rigid-ion Morse (force field) gives MnZn₃O₄ (P4̄3m) a cell volume V (Z = 1) of 97.30 Å³ and a volume per atom of 12.16 Å³.